Computed values

r2SCAN gives Ta4VW (Pmmm) (2 + 2 superlattice) a volume of 16.9 Å^3/atom.

PBEsol gives Cr4Co3IrC2 (Cm) (remark: doubtful) a highest spin moment of any atom of 1.094 Bohr magnetons and a mixing energy relative to Cr₂Ir₂C and Cr₂Co₂C in the R-3m structure of -9.490 meV per atom.

r2SCAN gives Ca2Au4In3 (Cmce) a free-carrier plasma frequency of 4.49 eV, a vF,rms of 6.84 ×10⁵ m/s, a bulk resistivity × electron mean free path of 17.9 ×10⁻¹⁶ Ω m², a lowest free-carrier plasma energy of 4.22 eV, a plasma frequency along the direction where it is highest of 4.67 eV and an electrical resistivity times electron mean free path (ρ·λ) for transport along the best axis of 16.5 ×10⁻¹⁶ Ω m².

r2SCAN predicts that LiYb(CO₃)₂ (No. 15) has an energy above the ground-state hull of 0.0 meV per atom, a cohesive energy (E_coh) of 5.76 eV atom⁻¹, a theoretical density of 4.95 g/cm3 and an energy of formation including the spin-orbit interaction of -2.180 eV atom⁻¹.

r2SCAN predicts that Co₃NiPt₄ (No. 139) has a CIELAB lightness L* of 84, an a* of 1, a b* value of 0.00 and a chroma C* of 1.

r2SCAN gives GdAgGe (No. 189) a Gd 5d partial density of states at the Fermi level per eV per Gd atom of 0.13, a Gd 4f partial density of states at the Fermi level per eV per Gd atom of 0.007, an Ag 4d partial density of states at the Fermi level per eV per Ag atom of 0.014, a Ge 4s partial density of states at the Fermi level per eV per Ge atom of 0.002 and a Ge 4p partial density of states at the Fermi level per eV per Ge atom of 0.076.

r2SCAN gives ScZr2Mn9 (C2) a stiffness matrix element C46 of 2.5 GPa.

r2SCAN+rVV10 predicts that In₄BiTe₂ (No. 12) has a mean imaginary dielectric constant ε₂ due to interband transitions at wavelengths of 800 to 2500 nm of 30.

r2SCAN+rVV10 gives AcHIBr (No. 160) a ratio of bulk modulus to shear modulus of 1.62, a longitudinal wave speed cL of 2.61 km/s, a transverse speed of sound of 1.52 km/s, an average elastic wave velocity vm of 1.68 km/s, a ΘD of 161 K and a minimum lattice thermal conductivity of 0.32 W/mK.

r2SCAN predicts that Cu₂AlBSe₄ (No. 82) has a bulk elastic modulus of 83 GPa.

PBEsol predicts that Mg₃V₂O₈ (No. 64) (+1.5% biaxial strain parallel to (100), zero out-of-plane strain) has a lowest optical phonon frequency at Γ (imaginary shown as negative) of 136.9 cm-1, an average electronic part of the relative permittivity of 3.767 and a mean long-wavelength refractive index of 1.941.

r2SCAN predicts that CaZn₂(O₂)(PO₄)₂ (No. 15) has a mean on-site interatomic force constant (IFC) for Ca of 122 N/m, a mean on-site interatomic force constant (IFC) for Zn of 188 N/m, a mean on-site interatomic force constant (IFC) for P of 1023 N/m and a mean on-site interatomic force constant (IFC) for O of 361 N/m.

r2SCAN with HSE06 band edges gives interstitial H in NaS2 (I-42d) (in the growth that favours it most) a ΔEf(q = +1) with the Fermi energy at the VBM of 0.02 eV, a ΔEf(q = 0) with the Fermi energy at the VBM of 1.09 eV and a ΔEf(q = -1) with the Fermi energy at the VBM of 2.44 eV.

HSE06 predicts that Nb on Lu's site in scheelite LuNbO4 (I41/a) (remark: further charges may be stable) has a (2+/+) level relative to the valence band maximum of 3.31 eV, a (2+/+) level's depth below the conduction band minimum of 2.05 eV, a (+/0) level relative to the valence band maximum of 4.23 eV and a (+/0) level's depth below the conduction band minimum of 1.12 eV.

r2SCAN+rVV10 predicts that SnTe₂S₆ (No. 12) has a mean Sn Bader volume of 14.6 Å³, a mean Te Bader volume of 19.9 Å³ and a mean S Bader volume of 27.4 Å³.

r2SCAN predicts that ZrTi₂Se₄ (No. 12) has a NN Ti–Se separation of 2.56 Å and a NN Zr–Se separation of 2.69 Å.

PET-MAD-S 1.6 (machine-learned potential) gives Be₃Zn₃SeTe₅ (No. 156) a lowest optical phonon frequency at Γ (imaginary shown as negative) of 32.88 cm-1, a κl,avg (300 K) of 15.05 W/mK, an in-plane (⊥ c) lattice thermal conductivity at 300 K of 17.66 W/mK, a lattice contribution to the c-axis thermal conductivity at 300 K of 9.829 W/mK and an average κL at 300 K (isotopically pure) of 15.97 W/mK.

r2SCAN predicts that Ti2CuGa3 (Cm) has a mean Bader charge on titanium atoms of 1.20 e, a mean Bader charge on copper atoms of -0.66 e and a mean Bader charge on gallium atoms of -0.58 e.

r2SCAN predicts that La₂₁Cr₈Sn₇C₁₂ (No. 160) has a net magnetization of 0.02 μ_B/atom.

r2SCAN+SOC predicts that electron carriers in Al₁₁O₁₅N (No. 1) has a thermoelectric power at 300 K and a carrier density of 1e+18 cm⁻³ of -374 μV/K, a thermoelectric power at 300 K and a carrier density of 1e+19 cm⁻³ of -186 μV/K and a thermoelectric power at 300 K and a carrier density of 1e+20 cm⁻³ of -55 μV/K.

HISS+SOC gives L12 TaRh3 (Pm-3m) (+2.4% uniaxial strain along [001], other dimensions held) a lowest optical phonon frequency at Γ (imaginary shown as negative) of 114.2 cm-1.

r2SCAN predicts that SrZnAl (No. 64) has a NN Zn–Al separation of 2.64 Å, a shortest Zn–Zn bond length of 2.64 Å and a NN Sr–Zn separation of 3.40 Å.

PBEsol predicts that wurtzite AlN (No. 186) (uniaxially strained by -1% along [0001]) has a strain energy Es of 1.027 meV per atom and a longitudinal stress in uniaxial tension (+) or compression (−) of -3.043 GPa.

r2SCAN predicts that KH (No. 225) has a heat of formation of -0.29 eV atom⁻¹. Measurements on KH (Fm-3m) find a formation enthalpy of -14.5 kcal/mol (rock-salt, 298 K).

r2SCAN+rVV10 gives CuGaF₆ (No. 12) an energy above the ground-state hull of 76 meV per atom, a cohesive energy (E_coh) of 3.81 eV atom⁻¹ and a theoretical density of 4.56 g/cm3.

r2SCAN predicts that BaPdGe (No. 198) has a CIELAB lightness L* of 76, an a* of -4, a b* value of 2 and a chroma C* of 4.

HSE06 predicts that Cs₂HgSb₄S₈ (No. 2) has a calculated band-gap energy of 2.50 eV.

PBEsol gives NiPt₃ (No. 221) (constrained to the NiCd₃ lattice) a mean NN distance of 2.896 Å and a mean Pt-site bond distance (CN = 12) of 2.896 Å.

HSE06 gives Sr₂Fe₂Si₂C (No. 12) a calculated band-gap energy of 0.00 eV.

r2SCAN+DMFT at 600 K with a fixed double counting, paramagnetic predicts that MnNbMo₆S₁₆ (No. 187) (double counting: fixed, bands: r2scan, kelvin: 600) has an energy gap from paramagnetic DMFT of 0.0 eV.

r2SCAN predicts that Ca₆Co(CN₂)₂N₃ (No. 18) has a phonon free energy Fph(50 K) of 76 meV per atom, a phonon free energy Fph(100 K) of 75 meV per atom, a phonon free energy Fph(200 K) of 65 meV per atom, a phonon free energy Fph(298 K) of 48 meV per atom, a phonon free energy Fph(600 K) of -41 meV per atom and a phonon free energy Fph(1000 K) of -213 meV per atom.

r2SCAN+rVV10 gives the Pb (001)–Ti-terminated PbTiO₃ (100) interface an interfacial distance of 2.74 Å.